Calculated properties

When the H_{i} defect in B6P (No. 166) is calculated with r2SCAN with HSE06 band edges, the ZPL for capture of a valence-band hole (initial charge state -1) is 1.97 eV, the dFC (hole capture, initial charge state -1) is 0.16 eV, the average vibrational quantum for hole capture by a center of charge -1 is 162 meV, the classical energy barrier for hole capture by multiphonon emission at charge -1 is 5.22 eV, the photoluminescence peak energy for radiative recombination of a valence-band hole with the defect in charge state -1 is 1.81 eV and the spectral width of the emission at T = 300 K (h⁺ capture, initial q = -1) is 0.38 eV.
When the Vac_{Sr} defect in B1 SrO is calculated with r2SCAN with HSE06 band edges, the zero-phonon line for electron capture in charge state -1 is 3.45 eV, the relaxation energy for electron capture in charge state -1 is 0.88 eV, the mean phonon energy Eph for capture of an electron by the -1 charge state is 38 meV, the lower-bound Huang-Rhys factor for capture of an electron by the defect with charge -1 is 23.2, the configuration-coordinate crossing-point barrier for electron capture by the -1 charge state is 1.87 eV and the emission maximum assuming radiative electron capture by a center of charge -1 is 2.57 eV.
When the Cl_{S} defect in Au3SbS3 (No. 161) is calculated with r2SCAN with HSE06 band edges, the ZPL for capture of a valence-band hole (initial charge state 0) is 1.26 eV, the dFC (hole capture, initial charge state 0) is 0.16 eV, the average vibrational quantum for hole capture by a center of charge 0 is 20 meV, the classical energy barrier for hole capture by multiphonon emission at charge 0 is 1.88 eV, the photoluminescence peak energy for radiative recombination of a valence-band hole with the defect in charge state 0 is 1.10 eV and the spectral width of the emission at T = 300 K (h⁺ capture, initial q = 0) is 0.22 eV.
When the N_{O} defect in Bi2O2(TeO3) (No. 39) (8d site (0.43, 0.14, 0.21)) is calculated with r2SCAN+rVV10 with HSE06 band edges, the zero-phonon line for electron capture in charge state 0 is 2.25 eV, the relaxation energy for electron capture in charge state 0 is 0.72 eV, the mean phonon energy Eph for capture of an electron by the 0 charge state is 48 meV, the configuration-coordinate crossing-point barrier for electron capture by the 0 charge state is 0.82 eV, the emission maximum assuming radiative electron capture by a center of charge 0 is 1.53 eV and the free-to-bound emission linewidth at 300 K (electron capture in charge state 0) is 0.51 eV.
When Si on Al's site in Cu2Al2Se3S (C2) is calculated with r2SCAN with HSE06 band edges (remark: further charges may be stable), the ZPL for capture of a valence-band hole (initial charge state -1) is 1.84 eV, the dFC (hole capture, initial charge state -1) is 0.68 eV, the photoluminescence peak energy for radiative recombination of a valence-band hole with the defect in charge state -1 is 1.16 eV and the spectral width of the emission at T = 300 K (h⁺ capture, initial q = -1) is 0.45 eV.
We ran r2SCAN with HSE06 band edges on the N_{O} defect in alpha-SrSiO3 (at (0.11, 0.31, 0.75), Wyckoff 8f) (remark: further charges may be stable) and found that its zero-phonon line for electron capture in charge state 0 is 3.95 eV, its relaxation energy for electron capture in charge state 0 is 1.29 eV, its mean phonon energy Eph for capture of an electron by the 0 charge state is 78 meV, its lower-bound Huang-Rhys factor for capture of an electron by the defect with charge 0 is 16.5 and its emission maximum assuming radiative electron capture by a center of charge 0 is 2.66 eV.
We ran r2SCAN with HSE06 band edges on the Pt_{Zr} defect in Ba2PtZrO6 (No. 225) (remark: further charges may be stable) and found that its ZPL for capture of a valence-band hole (initial charge state -1) is 1.99 eV, its dFC (hole capture, initial charge state -1) is 0.38 eV, its average vibrational quantum for hole capture by a center of charge -1 is 63 meV, its lower-bound estimate of the Huang–Rhys parameter S for hole trapping in charge state -1 is 6.0 and its photoluminescence peak energy for radiative recombination of a valence-band hole with the defect in charge state -1 is 1.61 eV.
When the Cl_{O} defect in orthorhombic Ba2SiO4 (No. 62) (4c site (0.19, 0.25, 0.43)) is calculated with r2SCAN with HSE06 band edges (remark: further charges may be stable), the ZPL for capture of a valence-band hole (initial charge state -1) is 4.94 eV, the dFC (hole capture, initial charge state -1) is 1.31 eV, the average vibrational quantum for hole capture by a center of charge -1 is 69 meV, the lower-bound estimate of the Huang–Rhys parameter S for hole trapping in charge state -1 is 19.1, the classical energy barrier for hole capture by multiphonon emission at charge -1 is 2.50 eV and the photoluminescence peak energy for radiative recombination of a valence-band hole with the defect in charge state -1 is 3.63 eV.
We ran r2SCAN+rVV10 with HSE06 band edges on the F_{Se} defect in Ga7Se10 (No. 155) (9d site (0.59, 0, 0)) (remark: further charges may be stable) and found that its ZPL for capture of a valence-band hole (initial charge state -1) is 1.35 eV, its dFC (hole capture, initial charge state -1) is 0.66 eV, its average vibrational quantum for hole capture by a center of charge -1 is 16 meV, its lower-bound estimate of the Huang–Rhys parameter S for hole trapping in charge state -1 is 41.3, its classical energy barrier for hole capture by multiphonon emission at charge -1 is 0.18 eV and its photoluminescence peak energy for radiative recombination of a valence-band hole with the defect in charge state -1 is 0.69 eV.
We ran DD-RSH-CAM on the Al_{Si} defect in sinoite (Si2ON2) (remark: further charges may be stable) and found that its zero-phonon line for electron capture in charge state 0 is 6.22 eV, its relaxation energy for electron capture in charge state 0 is 1.27 eV, its mean phonon energy Eph for capture of an electron by the 0 charge state is 96 meV, its lower-bound Huang-Rhys factor for capture of an electron by the defect with charge 0 is 13.2, its configuration-coordinate crossing-point barrier for electron capture by the 0 charge state is 4.82 eV and its emission maximum assuming radiative electron capture by a center of charge 0 is 4.95 eV.
When the Vac_{In} defect in In4As3P (No. 25) (1a site at (0, 0, 0)) is calculated with r2SCAN+rVV10 with HSE06 band edges (remark: further charges may be stable), the ZPL for capture of a valence-band hole (initial charge state -3) is 0.39 eV, the dFC (hole capture, initial charge state -3) is 0.09 eV, the photoluminescence peak energy for radiative recombination of a valence-band hole with the defect in charge state -3 is 0.30 eV and the spectral width of the emission at T = 300 K (h⁺ capture, initial q = -3) is 0.16 eV.
We ran r2SCAN+rVV10 with HSE06 band edges on the Cd_{As} defect in CaAl2Si2-type BaCd2As2 (remark: further charges may be stable) and found that its zero-phonon line for electron capture in charge state +2 is 0.73 eV, its relaxation energy for electron capture in charge state +2 is 0.22 eV, its mean phonon energy Eph for capture of an electron by the +2 charge state is 12 meV, its lower-bound Huang-Rhys factor for capture of an electron by the defect with charge +2 is 18.8, its configuration-coordinate crossing-point barrier for electron capture by the +2 charge state is 0.30 eV and its emission maximum assuming radiative electron capture by a center of charge +2 is 0.51 eV.
When the Mo_{Mg} defect in β-MgMoO4 (No. 12) (Wyckoff site 4i, x = 0.2, y = 0, z = 0.36) is calculated with r2SCAN with HSE06 band edges, the zero-phonon line for electron capture in charge state +2 is 2.97 eV, the relaxation energy for electron capture in charge state +2 is 0.65 eV, the mean phonon energy Eph for capture of an electron by the +2 charge state is 85 meV, the lower-bound Huang-Rhys factor for capture of an electron by the defect with charge +2 is 7.7, the configuration-coordinate crossing-point barrier for electron capture by the +2 charge state is 2.05 eV and the emission maximum assuming radiative electron capture by a center of charge +2 is 2.31 eV.
When the F_{O} defect in SrMoO4 (No. 14) (crystallographic site 4e, x/a = 0.34, y/b = 0.6, z/c = 0.01) is calculated with r2SCAN with HSE06 band edges (remark: further charges may be stable), the ZPL for capture of a valence-band hole (initial charge state 0) is 4.17 eV, the dFC (hole capture, initial charge state 0) is 1.15 eV, the average vibrational quantum for hole capture by a center of charge 0 is 68 meV, the classical energy barrier for hole capture by multiphonon emission at charge 0 is 1.98 eV, the photoluminescence peak energy for radiative recombination of a valence-band hole with the defect in charge state 0 is 3.01 eV and the spectral width of the emission at T = 300 K (h⁺ capture, initial q = 0) is 0.71 eV.
We ran hybrid DFT (HSE06) on the As_{i} defect in β-Si3N4 (remark: further charges may be stable) and found that its zero-phonon line for electron capture in charge state +1 is 3.02 eV, its mean phonon energy Eph for capture of an electron by the +1 charge state is 66 meV and its free-to-bound emission linewidth at 300 K (electron capture in charge state +1) is 0.73 eV.
When the Zr_{Y} defect in NaYRuH6 (No. 216) is calculated with r2SCAN with HSE06 band edges, the ZPL for capture of a valence-band hole (initial charge state 0) is 3.61 eV, the dFC (hole capture, initial charge state 0) is 0.34 eV, the average vibrational quantum for hole capture by a center of charge 0 is 88 meV, the lower-bound estimate of the Huang–Rhys parameter S for hole trapping in charge state 0 is 3.8, the classical energy barrier for hole capture by multiphonon emission at charge 0 is 7.96 eV and the photoluminescence peak energy for radiative recombination of a valence-band hole with the defect in charge state 0 is 3.28 eV.
When the N_{O} defect in BaLa2In2O7 (No. 136) (Wyck. 8h, x/a = 0, y/b = 0.5, z/c = 0.11) is calculated with r2SCAN with HSE06 band edges (remark: further charges may be stable), the zero-phonon line for electron capture in charge state 0 is 2.47 eV and the mean phonon energy Eph for capture of an electron by the 0 charge state is 49 meV.
When Ge on As's site in monoclinic As2Se3 (P21/c) (site 4e at 0.37 0.2 0.76) is calculated with r2SCAN+rVV10 with HSE06 band edges, the zero-phonon line for electron capture in charge state 0 is 1.27 eV, the relaxation energy for electron capture in charge state 0 is 0.50 eV, the mean phonon energy Eph for capture of an electron by the 0 charge state is 18 meV, the lower-bound Huang-Rhys factor for capture of an electron by the defect with charge 0 is 27.0, the configuration-coordinate crossing-point barrier for electron capture by the 0 charge state is 0.31 eV and the emission maximum assuming radiative electron capture by a center of charge 0 is 0.78 eV.
When the Se_{Cl} defect in AlICl6 (No. 4) (2a site at (0.31, 0.71, 0.47)) is calculated with r2SCAN+rVV10 with HSE06 band edges (remark: further charges may be stable), the zero-phonon line for electron capture in charge state 0 is 1.33 eV, the relaxation energy for electron capture in charge state 0 is 0.76 eV, the mean phonon energy Eph for capture of an electron by the 0 charge state is 29 meV, the lower-bound Huang-Rhys factor for capture of an electron by the defect with charge 0 is 25.9, the configuration-coordinate crossing-point barrier for electron capture by the 0 charge state is 0.11 eV and the emission maximum assuming radiative electron capture by a center of charge 0 is 0.57 eV.
We ran r2SCAN+rVV10 with HSE06 band edges on the Vac_{Ge} defect in Sr2GeSe4 (No. 40) and found that its zero-phonon line for electron capture in charge state +1 is 1.47 eV, its relaxation energy for electron capture in charge state +1 is 0.55 eV, its mean phonon energy Eph for capture of an electron by the +1 charge state is 14 meV, its lower-bound Huang-Rhys factor for capture of an electron by the defect with charge +1 is 39.9, its configuration-coordinate crossing-point barrier for electron capture by the +1 charge state is 0.39 eV and its emission maximum assuming radiative electron capture by a center of charge +1 is 0.92 eV.
When the Zr_{Y} defect in N-wollastonite (YSiO2N) (No. 15) (crystallographic site 4e, x/a = 0, y/b = 0.01, z/c = 0.25) is calculated with r2SCAN with HSE06 band edges (remark: By its imaginary polar vibration the perfect crystal would distort at 0 K, and these numbers are for the undistorted form), the ZPL for capture of a valence-band hole (initial charge state 0) is 4.73 eV, the dFC (hole capture, initial charge state 0) is 1.27 eV, the average vibrational quantum for hole capture by a center of charge 0 is 69 meV, the classical energy barrier for hole capture by multiphonon emission at charge 0 is 2.35 eV, the photoluminescence peak energy for radiative recombination of a valence-band hole with the defect in charge state 0 is 3.46 eV and the spectral width of the emission at T = 300 K (h⁺ capture, initial q = 0) is 0.75 eV.
When the Li_{Sr} defect in Sr2Zn2O2SeS (No. 156) (1b position, fractional coordinates 1/3, 2/3, 0.49) is calculated with r2SCAN with HSE06 band edges (remark: further charges may be stable), the zero-phonon line for electron capture in charge state 0 is 2.81 eV.
We ran r2SCAN with HSE06 band edges on Al on Ge's site in ilmenite-type MgGeO3 (R-3) (remark: further charges may be stable) and found that its zero-phonon line for electron capture in charge state 0 is 4.25 eV, its relaxation energy for electron capture in charge state 0 is 1.39 eV, its mean phonon energy Eph for capture of an electron by the 0 charge state is 64 meV, its lower-bound Huang-Rhys factor for capture of an electron by the defect with charge 0 is 21.8, its configuration-coordinate crossing-point barrier for electron capture by the 0 charge state is 1.47 eV and its emission maximum assuming radiative electron capture by a center of charge 0 is 2.86 eV.
We ran r2SCAN with HSE06 band edges on the N_{O} defect in MgTa2O6 (No. 136) (Wyckoff 4f, x = 0.31, y = 0.31, z = 0) (remark: further charges may be stable) and found that its zero-phonon line for electron capture in charge state 0 is 3.00 eV, its relaxation energy for electron capture in charge state 0 is 1.42 eV, its mean phonon energy Eph for capture of an electron by the 0 charge state is 64 meV, its lower-bound Huang-Rhys factor for capture of an electron by the defect with charge 0 is 22.2 and its emission maximum assuming radiative electron capture by a center of charge 0 is 1.59 eV.